r²SCAN predicts that C15 TmAl2 has a mean Bader basin volume (Tm) of 17.3 Å³ and a mean Bader basin volume (Al) of 20.5 Å³.